Computed values

At the r²SCAN level, Ga-doped SiGe (14% Ge, [Ga] = 10^19.5 cm⁻³) grown at 900 °C shows a log10 of the p-type carrier density in 1/cm³ of 19.50, an acceptor level above the valence band maximum of 0.0354 eV and a supersaturation of the dopant of -0.336 eV.